crystal	space group	functional	result
UTeSe	P4/nmm	DFT-PBE	cell volume 157.4 Å³; number of formula units Z 2; volume per atom 26.24 Å³
ordered Hf0.5Zr0.5O2	I41/a, tetragonal	CHGNet 0.3.0+D3(BJ) (machine-learned potential)	unit-cell volume 271.2 Å³; number of atoms in the cell 24; volume per atom 11.30 Å³